DFT results

Q: What does r2SCAN give for SnZr₇ (space group Fm3̄m)?
A: The color coordinate L* is 77, the color coordinate a* is -1, the b* value is -2 and the C* (CIELAB color) is 2.

Q: What does r2SCAN give for SnIn₄ (space group C2/m)?
A: The color coordinate L* is 95, the color coordinate a* is 0.00, the b* value is 0.00 and the C* (CIELAB color) is 0.00.

Task: estimate the r2SCAN result for PtIrRh₆ (space group P4/mmm).
Answer: color coordinate L* 92, color coordinate a* -1, b* value 3 and C* (CIELAB color) 3

Task: estimate the r2SCAN result for Cu₂YbSi₂ (space group I4/mmm).
Answer: color coordinate L* 71, color coordinate a* 2, b* value 2 and C* (CIELAB color) 3

Q: What does r2SCAN give for RuW₄Ta₅ (space group P4/mmm)?
A: The color coordinate L* is 79, the color coordinate a* is 2, the b* value is 3 and the C* (CIELAB color) is 3.

Task: estimate the r2SCAN result for TaNb2Si2 (space group P4/mbm).
Answer: color coordinate L* 78, color coordinate a* 1, b* value 7 and C* (CIELAB color) 7

Q: What does r2SCAN give for Eu₄LiB₃N₆ (space group Im3̄m)?
A: The color coordinate L* is 39, the color coordinate a* is 12, the b* value is 4 and the C* (CIELAB color) is 12.

Q: What does r2SCAN give for V2WMn (space group P4/mmm)?
A: The color coordinate L* is 80, the color coordinate a* is 3, the b* value is 0.00 and the C* (CIELAB color) is 3.